## PtIr2(NH3)10Cl10 in C2/m, Ir-193 Mossbauer data
r2SCAN+rVV10 results
δ(Ir) relative to metallic Ir: -1.47 mm/s